DFT results

When ZrHfMo (I4mm) (on the lattice of ZrNbMo) is calculated with DFT (r2SCAN), the resistivity times mean free path, ρλ (in the basal plane) is 5.647 10⁻¹⁶ Ω m² and the resistivity times mean free path, ρλ (along c) is 10.96 10⁻¹⁶ Ω m².

We ran DFT (r2SCAN) on intermetallic SrCu2 (#191) (constrained to the SrZn2 lattice) and found that its resistivity times mean free path, ρλ (in the basal plane) is 13.74 10⁻¹⁶ Ω m² and its resistivity times mean free path, ρλ (along c) is 22.89 10⁻¹⁶ Ω m².

When SrCaCu2Si2 (P4mm) is calculated with DFT-PBEsol, the resistivity times mean free path, ρλ (in the basal plane) is 11.37 10⁻¹⁶ Ω m², the resistivity times mean free path, ρλ (along c) is 68.15 10⁻¹⁶ Ω m², the Poisson's ratio (Hill average) is 0.247, the longitudinal speed of sound in a polycrystal is 4.845 km/s, the transverse speed of sound in a polycrystal is 2.810 km/s and the elastic Debye temperature is 342.4 K.

We ran DFT (LDA) on BaAuGe (barium gold germanide) (#187) and found that its resistivity times mean free path, ρλ (in the basal plane) is 12.16 10⁻¹⁶ Ω m² and its resistivity times mean free path, ρλ (along c) is 36.69 10⁻¹⁶ Ω m².